DFT results

Formula; Symmetry; Theory; Conduction-band effective mass [mₑ]
C19H13BrO2; P21; r²SCAN+rVV10; 4.40